DFT results

orthorhombic WCoIr (Imm2, orthorhombic)
functional: HISS
remark: doubtful: it relaxed to a cell whose proportions differ from the given one's by over 8%
calculated Eg: 0.00 eV

TlGeCl2F (P21/m)
functional: HSE06
calculated Eg: 4.03 eV

orthorhombic MgCoNi (Imma, orthorhombic)
functional: revTPSS
calculated Eg: 0.00 eV

orthorhombic Cu2GeTe2Se (Imm2, orthorhombic)
functional: r²SCAN+rVV10
calculated Eg: 0.00 eV

LiInSe2 (R-3m)
functional: GW (G0W0@r²SCAN)
calculated Eg: 1.99 eV
expt.: LiInSe2 (Pna21): band gap = 2.83 eV (298 K)

orthorhombic LaBi2TaO7 (Imma, orthorhombic)
functional: r2SCAN
calculated Eg: 2.17 eV

rhombohedral La2CuFeO6 (R-3, rhombohedral)
functional: HSE06
calculated Eg: 1.40 eV

thortveitite-type YDS, +1% (001) biaxial strain
functional: HISS
calculated Eg: 7.34 eV

orthorhombic HfInSn (Cmcm, orthorhombic)
functional: PBEsol
calculated Eg: 0.00 eV

orthorhombic Bi2GeO5 (Cmc21, orthorhombic)
functional: HSE06
calculated Eg: 3.76 eV
expt.: Bi2GeO5 (orthorhombic, Cmc21): optical gap = 3.35 eV (powder, nanostructure, from absorption edge near 370 nm, nanosheet microflowers, UV-vis diffuse reflectance)

RhTaO4 (Cmmm)
functional: HSE06
calculated Eg: 1.21 eV

monoclinic lithium trihydrogen selenite (Li(H2SeO3)(HSeO3)) (Pc, monoclinic), r2SCAN-optimized structure
functional: DD-RSH-CAM with spin-orbit coupling
calculated Eg: 7.87 eV
expt.: optical gap = 4.9 eV (single crystal, 293 K, optical absorption edge)

Ca2CuUS5 (Cmc21)
functional: HSE06
calculated Eg: 1.55 eV

monoclinic Rb2CoCl5 (P2/m, monoclinic)
functional: r²SCAN+U+rVV10
calculated Eg: 0.66 eV

orthorhombic Ta3Ti2W3 (Immm, orthorhombic), -1.6% axial strain in the [001] direction
functional: BLYP
calculated Eg: 0.00 eV

tetragonal Ba6Ga2O8(O2) (I4/m, tetragonal)
functional: HSE06
calculated Eg: 4.21 eV

CsGaTe2 (C2/c)
functional: r²SCAN+rVV10
calculated Eg: 1.65 eV

Cs2Tl3Cl5 (C2/m), (100) surface, 6.7 Å film
functional: HSE06
calculated Eg: 4.18 eV

tetragonal PbGe5 (P-4m2, tetragonal)
functional: HISS
calculated Eg: 0.00 eV

BiCu3S3 (P212121), on the r2SCAN structure
functional: HSE06 with spin-orbit coupling
calculated Eg: 1.29 eV
expt.: optical gap = 1.4 eV (direct forbidden Tauc fit, optical absorption)

perovskite NaVF3
functional: HSE06
calculated Eg: 3.60 eV

tetragonal RaMoO4 (I41/a, tetragonal)
functional: HSE06
calculated Eg: 5.64 eV

triclinic C30H24MnN4O8 (P-1, triclinic)
functional: r²SCAN+rVV10
calculated Eg: 0.94 eV

monoclinic Rb3PrBi2Se6 (C2/m, monoclinic)
functional: HSE06
remark: 4f levels left out
calculated Eg: 2.58 eV